Computed values

We ran DFT-PBE on BaIrSi3 (I4mm) and found that its net magnetic moment per formula unit is 0.00 μB.

When hexagonal GdTiO3 (P63/mmc, No. 194) is calculated with DFT-HSE06 (remark: doubtful: the run may have ended in a false, metastable or unconverged electronic or spin state; another spin order may be lower), the magnetic moment is 7.01 μB/formula unit.

When orthorhombic La2Ni7As4 (Pmn21, No. 31) is calculated with DFT-PBE, the net magnetic moment is 0.00 μB/formula unit.

When rhombohedral MoCrFe (R-3m, No. 166) is calculated with DFT-r2SCAN, the magnetic moment per formula unit is 1.37 μB.

When monoclinic copper selenite (CuSeO3) (C2/m, No. 12) is calculated with r2SCAN+rVV10, the net moment is 0.00 μB per formula unit.

We ran r2SCAN+U on tetragonal Sr3MnO5 (P4/nmm, No. 129) and found that its magnetic moment is 0.00 μB per formula unit.

We ran DFT-r2SCAN on orthorhombic SrRhGe (Pnma, No. 62) and found that its total magnetic moment is 0.00 μB/formula unit.

When cubic La21Mn8In7C12 (Fm-3m, No. 225) is calculated with DFT-r2SCAN, the magnetic moment per formula unit is 0.00 μB.

We ran DFT-r2SCAN on orthorhombic Y7Co2Bi2 (Imm2, No. 44) and found that its total magnetic moment is 0.00 μB per formula unit.

We ran rVV10+U on cubic GdFe2 (Fd-3m, No. 227) (remark: not the ground state) and found that its magnetic moment is 10.34 μB per formula unit.

We ran r2SCAN+U on rhombohedral MgCrF6 (R-3, No. 148) and found that its magnetic moment is 2.0 μB per formula unit.

We ran DFT-r2SCAN on tetragonal TbTiSi (P4/nmm, No. 129) (remark: 4f moments left out) and found that its magnetic moment per formula unit is 0.21 μB.

When LiAc2AgAs2Te (R3m) is calculated with r2SCAN+rVV10, the total spin moment per formula unit is 0.00 μB.

When tetragonal CoAgAl2 (P4/mmm, No. 123) is calculated with DFT-PBE, the magnetic moment is 0.49 μB per formula unit.

We ran DFT-r2SCAN on CsMn2Sb2 (P-3m1) and found that its total magnetic moment per formula unit is 0.00 μB.

We ran DFT-PBEsol on hexagonal Mn6Si2B (P-62m, No. 189) (remark: the magnetic order is undecided) and found that its total magnetic moment is 0.00 μB per formula unit.

When zinc blende gallium nitride is calculated with DFT-r2SCAN, the magnetic moment is 0.00 μB/formula unit.

When rhombohedral Ba2PtGa (R3m, No. 160) is calculated with DFT-PBEsol, the magnetic moment is 0.00 μB/formula unit.

When hexagonal Hf2Co3As (P63/mmc, No. 194) is calculated with DFT-r2SCAN, the total magnetic moment per formula unit is 0.00 μB.

We ran PBE+U on monoclinic Ag5FeSi2O8 (C2, No. 5) (remark: another spin order may be lower) and found that its net moment is 5.01 μB/formula unit.

When cubic MnCoRhSi (F-43m, No. 216) is calculated with DFT-PBE, the net magnetic moment per formula unit is 5.0 μB.

When orthorhombic U2Ir3Si5 (Ibam, No. 72) is calculated with DFT-r2SCAN, the total magnetic moment is 0.00 μB per formula unit.

When tetragonal CsYIr4Ge4 (P4/mmm, No. 123) is calculated with r2SCAN+rVV10, the total spin moment is 0.00 μB per formula unit.

We ran v2-sregTM on orthorhombic MnCo2Ni4Pt (Fmm2, No. 42) (remark: another spin order may be lower) and found that its magnetic moment per formula unit is 10.12 μB.

We ran DFT-PBEsol on triclinic Al2Ge2O7 (P1, No. 1) and found that its net magnetic moment is 0.00 μB per formula unit.

We ran r2SCAN+rVV10 on monoclinic tetraarsenic tetrasulfide (As4S4) (C2/c, No. 15) and found that its magnetic moment is 0.00 μB per formula unit.

When orthorhombic Mn22GaB6 (Imm2, No. 44) is calculated with DFT-r2SCAN, the magnetic moment per formula unit is 10.81 μB.

We ran r2SCAN+rVV10 on tetragonal Ag2LaAlS4 (I-42m, No. 121) and found that its net moment is 0.00 μB per formula unit.

We ran r2SCAN+D4 on orthorhombic dichlorophosphazene (PNCl2) (Cmc21, No. 36) and found that its net moment is 0.00 μB/formula unit.

When monoclinic Gd2CuPtAl8Ge4 (C2/m, No. 12) is calculated with DFT-HSE06 (remark: another spin order may be lower), the net magnetic moment is 14.28 μB per formula unit.

We ran DFT-r2SCAN on A15 Nb3Ir and found that its net moment is 0.00 μB per formula unit.

When tetragonal CaFe2S4 (I4/m, No. 87) is calculated with TASK, the magnetic moment is 0.00 μB per formula unit.